P-copper(I) tetrathiomolybdate, vanadium substitutional on copper | HSE06 | transition level ε(+1/0) measured from the VBM: 0.23 eV | donor ionization energy (+1/0): 1.60 eV
delafossite YCuO2 (space group R-3m), O vacancy | DD-RSH-CAM (remark: further charges may be stable) | transition level ε(+2/+1) measured from the VBM: 1.40 eV | transition level ε(+2/+1) measured down from the CBM: 3.59 eV | transition level ε(+1/0) measured from the VBM: 1.85 eV | donor ionization energy (+1/0): 3.14 eV
aluminum antimonide (AlSb), hydrogen at an interstitial site | HSE06 | transition level ε(+1/-1) measured from the VBM: 0.75 eV | transition level ε(+1/-1) measured down from the CBM: 1.01 eV
In2MoO4(TeO3)2 (space group P21/c), Pr on In's site, site 4e at 0.03 0.21 0.19 | HSE06 (remark: 4f levels left out) | transition level ε(+2/0) measured from the VBM: 1.32 eV | transition level ε(+2/0) measured down from the CBM: 2.60 eV
BeHgTe2 (space group I-42d, No. 122), vanadium substitutional on mercury | HSE06 | transition level ε(+1/0) measured from the VBM: 0.28 eV | donor ionization energy (+1/0): 1.62 eV
amorphous O66.67Sn33.33, fluorine substitutional on oxygen, mean of the individual site values | r2SCAN (remark: the same calculation in HSE06 failed its lab check; a learned potential made the glass; only 1 of 6 sites gave a value) | transition level ε(+1/0) measured from the VBM: 2.62 eV
Ba2FO3Sc (space group I4mm, No. 107), hydrogen at an interstitial site | HSE06 | transition level ε(+1/-1) measured from the VBM: 2.98 eV | transition level ε(+1/-1) measured down from the CBM: 2.06 eV
monoclinic HfO2 (space group P21/c), Mg on Hf's site next to Sn on Hf's site | PBE0 (remark: the host may rearrange around Mg_Hf–Sn_Hf(+1); a lower state of Mg_Hf–Sn_Hf(+1) may be missing) | transition level ε(+1/0) measured from the VBM: 1.00 eV
Na2MgSi5O12 (space group P2/c), O vacancy, site 4g at 0.32 0.02 0.62 | r2SCAN with HSE06 band edges | transition level ε(+2/0) measured from the VBM: 3.75 eV | transition level ε(+2/0) measured down from the CBM: 3.26 eV | acceptor ionization energy (0/-1): 6.17 eV | transition level ε(0/-1) measured down from the CBM: 0.83 eV | transition level ε(-1/-2) measured from the VBM: 6.61 eV | transition level ε(-1/-2) measured down from the CBM: 0.39 eV
olivine-type Mg2S4Si, silicon interstitial | r2SCAN with HSE06 band edges | transition level ε(+4/+2) measured from the VBM: 1.20 eV | transition level ε(+4/+2) measured down from the CBM: 2.83 eV | transition level ε(+2/0) measured from the VBM: 2.03 eV | transition level ε(+2/0) measured down from the CBM: 1.99 eV | acceptor ionization energy (0/-1): 2.95 eV | transition level ε(0/-1) measured down from the CBM: 1.08 eV
amorphous O71.43Ta28.57, aluminum at an interstitial site, mean of the individual site values | HSE06 (remark: this method failed its lab check; a learned potential made the glass; the carrier often lies away from the defect) | transition level ε(+3/+2) measured from the VBM: 4.27 eV | transition level ε(+3/+2) measured down from the CBM: 0.62 eV | transition level ε(+2/+1) measured from the VBM: 4.07 eV | transition level ε(+2/+1) measured down from the CBM: 0.82 eV | transition level ε(+3/+1) measured from the VBM: 4.17 eV | transition level ε(+3/+1) measured down from the CBM: 0.72 eV
Sm3Au3Bi4 (space group I-43d), interstitial Au | r2SCAN+rVV10 with HSE06 band edges (remark: 4f levels left out) | transition level ε(+1/0) measured from the VBM: 0.77 eV | donor ionization energy (+1/0): 0.00 eV
Hf3N2O3 (space group Cmcm, No. 63), nitrogen interstitial | DD-RSH-CAM (remark: further charges may be stable) | transition level ε(+3/+1) measured from the VBM: 1.63 eV | transition level ε(+3/+1) measured down from the CBM: 3.79 eV | transition level ε(+1/0) measured from the VBM: 2.12 eV | donor ionization energy (+1/0): 3.30 eV | acceptor ionization energy (0/-1): 2.58 eV | transition level ε(0/-1) measured down from the CBM: 2.83 eV
zirconium triselenide (ZrSe3) (space group P2_1/m, No. 11), phosphorus substitutional on selenium, Wyck. 2e, frac. coords [0.04, 0.25, 0.83] | r2SCAN+rVV10 with HSE06 band edges | acceptor ionization energy (0/-1): 0.44 eV | transition level ε(0/-1) measured down from the CBM: 0.60 eV
Cu2MgSSiTe3 (space group Cm, No. 8), fluorine substitutional on tellurium, Wyckoff 4b, (x, y, z) = (0.13, 0.24, 0.74) | HSE06 | transition level ε(+1/-1) measured from the VBM: 0.98 eV | transition level ε(+1/-1) measured down from the CBM: 0.74 eV
magnesium thioaluminate (MgAl2S4) (space group R-3m, No. 166), sulfur monovacancy, Wyckoff position 6c at (0, 0, 0.3) | r2SCAN+rVV10 with HSE06 band edges (remark: further charges may be stable) | transition level ε(+2/0) measured from the VBM: 1.34 eV | transition level ε(+2/0) measured down from the CBM: 1.64 eV